Computed values

compound  theory  remark  result
cubic Pd(100) deposited on orthorhombic ZrSi$_{2}$(021)  r2SCAN+rVV10  -  work of separation per unit area 4.26 J m-2; shortest film–substrate distance 2.21 Å; contact potential difference Φ(Pd) − Φ(ZrSi$_{2}$) 0.307 eV
I-42m Zr3GeO8(001) on P-3m1 Ge2As2Te5(0001)  r2SCAN+rVV10  -  work of separation per unit area 0.33 J m-2; shortest film–substrate distance 3.27 Å; dipole potential step across the interface 0.16 eV
monoclinic Ta$_{6}$S(001) deposited on orthorhombic Y$_{3}$GaO$_{6}$(110)  r2SCAN+rVV10  this method failed a lab check: work of separation  work of separation per unit area 2.35 J m-2
tetragonal KAlF$_{4}$(001) deposited on tetragonal K$_{2}$PdCl$_{4}$(001)  r2SCAN+rVV10  -  work of separation per unit area 0.59 J m-2; shortest film–substrate distance 2.62 Å; dipole potential step across the interface -0.28 eV